First-principles data

Q: What does DFT-r2SCAN give for ScMg$_{2}$Au$_{6}$ (C2/c)?
A: The average partial charge on scandium by Bader partitioning is 1.70 e, the average partial charge on magnesium by Bader partitioning is 1.63 e and the average partial charge on gold by Bader partitioning is -0.83 e.

Q: What does r2SCAN+rVV10 give for CrMoSe4 (P-6m2)?
A: The average partial charge on chromium by Bader partitioning is 1.14 e, the average partial charge on molybdenum by Bader partitioning is 1.06 e and the average partial charge on selenium by Bader partitioning is -0.55 e.

Task: estimate the r2SCAN+rVV10 result for CrH16C8O2Br2 (P-1).
Answer: average partial charge on chromium by Bader partitioning 1.38 e, average partial charge on hydrogen by Bader partitioning 0.04 e, average partial charge on carbon by Bader partitioning 0.21 e, average partial charge on oxygen by Bader partitioning -1.13 e and average partial charge on bromine by Bader partitioning -0.69 e

Q: What does DFT-r2SCAN give for Sc$_{4}$RuCu (P4/mmm)?
A: The average partial charge on scandium by Bader partitioning is 1.20 e, the average partial charge on ruthenium by Bader partitioning is -2.46 e and the average partial charge on copper by Bader partitioning is -2.34 e.

Task: estimate the r2SCAN+rVV10 result for CsSbH$_{2}$Br$_{8}$ (P$\bar{1}$).
Answer: average partial charge on cesium by Bader partitioning 0.88 e, average partial charge on antimony by Bader partitioning 1.84 e, average partial charge on hydrogen by Bader partitioning 0.22 e and average partial charge on bromine by Bader partitioning -0.39 e

Q: What does r2SCAN+rVV10 give for SmOI (P4/nmm)?
A: The average partial charge on samarium by Bader partitioning is 2.10 e, the average partial charge on oxygen by Bader partitioning is -1.39 e and the average partial charge on iodine by Bader partitioning is -0.71 e.

Task: estimate the DFT-r2SCAN result for KLiInF$_{5}$ (C2/c).
Answer: average partial charge on potassium by Bader partitioning 0.91 e, average partial charge on lithium by Bader partitioning 0.92 e, average partial charge on indium by Bader partitioning 2.20 e and average partial charge on fluorine by Bader partitioning -0.80 e

Q: What does r2SCAN+rVV10 give for Cs$_{3}$Sn$_{2}$I$_{2}$Cl$_{5}$ (I4/mmm)?
A: The average partial charge on cesium by Bader partitioning is 0.86 e, the average partial charge on tin by Bader partitioning is 1.27 e, the average partial charge on iodine by Bader partitioning is -0.70 e and the average partial charge on chlorine by Bader partitioning is -0.74 e.

Task: estimate the DFT-r2SCAN result for Ba$_{2}$CaPt (Pnna).
Answer: average partial charge on barium by Bader partitioning 0.87 e, average partial charge on calcium by Bader partitioning 0.61 e and average partial charge on platinum by Bader partitioning -2.35 e

Task: estimate the DFT-r2SCAN result for MgIrGa2 (P21/c).
Answer: average partial charge on magnesium by Bader partitioning 1.60 e, average partial charge on iridium by Bader partitioning -2.04 e and average partial charge on gallium by Bader partitioning 0.22 e

Task: estimate the r2SCAN+U result for Cs$_{2}$PuI$_{2}$Br$_{4}$ (C2/m).
Answer: average partial charge on cesium by Bader partitioning 0.87 e, average partial charge on plutonium by Bader partitioning 2.01 e, average partial charge on iodine by Bader partitioning -0.58 e and average partial charge on bromine by Bader partitioning -0.65 e

Q: What does r2SCAN+rVV10 give for Ca$_{2}$BrCl$_{3}$ (C2/m)?
A: The average partial charge on calcium by Bader partitioning is 1.59 e, the average partial charge on bromine by Bader partitioning is -0.77 e and the average partial charge on chlorine by Bader partitioning is -0.81 e.

Task: estimate the DFT-r2SCAN result for Ta$_{3}$Nb$_{7}$ (C2/m).
Answer: average partial charge on tantalum by Bader partitioning -0.16 e and average partial charge on niobium by Bader partitioning 0.07 e

Task: estimate the DFT-r2SCAN result for Sc$_{8}$Ge$_{3}$Se$_{4}$S (R$\bar{3}$m).
Answer: average partial charge on scandium by Bader partitioning 1.63 e, average partial charge on germanium by Bader partitioning -1.91 e, average partial charge on selenium by Bader partitioning -1.44 e and average partial charge on sulfur by Bader partitioning -1.54 e

Q: What does r2SCAN+U give for FrCoO$_{2}$ (Cmcm)?
A: The average partial charge on francium by Bader partitioning is 0.87 e, the average partial charge on cobalt by Bader partitioning is 1.39 e and the average partial charge on oxygen by Bader partitioning is -1.13 e.

Task: estimate the r2SCAN+rVV10 result for Cs$_{5}$BaBr$_{6}$ (C2/m).
Answer: average partial charge on cesium by Bader partitioning 0.77 e, average partial charge on barium by Bader partitioning 1.47 e and average partial charge on bromine by Bader partitioning -0.88 e